Simulation summary

According to rSCAN, Na₅ReO₆ (space group C2/m, No. 12) has a theoretical largest gap near EF of 2.452 eV and a theoretical HOMO-LUMO energy gap ΔEHL of 2.452 eV. According to HSE06@PBE, Sr₂Hf₇O₁₆ (space group R3̄, No. 148) has a theoretical largest gap near EF of 6.269 eV and a theoretical HOMO-LUMO energy gap ΔEHL of 6.269 eV. According to HSE06+D3(BJ), a C atom occupying a N lattice site (C_N) (site 2 of 6) in InGa₅N₆ (space group P3m1, No. 156) (16.7% C) has a theoretical largest gap near EF of 0.465 eV and a theoretical HOMO-LUMO energy gap ΔEHL of 0.000 eV. According to r2SCAN+rVV10, a neutral vacant Sb site (Va_Sb) in L-SbOF (24-atom cell) has a theoretical largest gap near EF of 1.174 eV and a theoretical HOMO-LUMO energy gap ΔEHL of 0.904 eV. According to r²SCAN, an Au atom occupying a Cd lattice site (Au_Cd) in CsCdF₃ (space group R3̄m, No. 166) (under +3% of biaxial strain in the (111) plane (on the ordered crystal's own axes), 25% Au) (remark: doubtful) has a theoretical largest gap near EF of 1.212 eV. According to HSE, SnGeSe2 (space group Pmc21) has a theoretical largest gap near EF of 1.105 eV and a theoretical HOMO-LUMO energy gap ΔEHL of 1.105 eV. According to PBE+D3(BJ), a C atom occupying an As lattice site (C_As) (site 4 of 4) in Al₃BAs₄ (space group P3m1, No. 156) (1 in 16) has a theoretical largest gap near EF of 0.302 eV and a theoretical HOMO-LUMO energy gap ΔEHL of 0.000 eV. According to HSE, a neutral vacant Ga site (Va_Ga) in a sheet of InGaS₂ (36-atom cell) has a theoretical largest gap near EF of 1.910 eV, a theoretical HOMO-LUMO energy gap ΔEHL of 0.173 eV and a highest spin magnetic moment among all atomic sites of 0.069 Bohr magnetons.